{"formula": "Cu3VSSe3", "sg": "R3m, #160", "xc": "r2SCAN", "unit cell volume (hexagonal axes) [Å³]": 507.1, "number of formula units Z": 3}
{"formula": "La4Se3SPo2", "sg": "Cm, #8", "xc": "PBEsol", "conventional cell volume [Å³]": 634.7, "number of formula units Z": 2, "volume per atom [Å³]": 31.74}
{"formula": "MgCoCl3I", "sg": "P1, #1", "xc": "PET-OMat-S (machine-learned potential)", "cell volume V [Å³]": 205.5, "number of atoms in the cell": 6}
{"formula": "Cd4SSeTe2", "sg": "Amm2, #38", "xc": "Stillinger-Weber (force field)", "conventional cell volume [Å³]": 478.9, "number of formula units Z": 2}
{"formula": "Ta4CN", "sg": "P31m, #157", "xc": "PBEsol", "cell volume V [Å³]": 239.6, "number of formula units Z": 3, "volume per atom [Å³]": 13.31}
{"formula": "BaYBi", "sg": "I4/mmm, #139", "xc": "PET-MAD-S 1.6 (machine-learned potential)", "conventional cell volume [Å³]": 445.7, "number of atoms in the cell": 12}
{"formula": "Al4SeS5", "sg": "Cm, #8", "xc": "rVV10", "unit cell volume [Å³]": 414.6, "number of formula units Z": 2}
{"formula": "Y2MoO6", "sg": "P2_12_12_1, #19", "xc": "r2SCAN", "unit cell volume [Å³]": 926.6, "number of formula units Z": 8}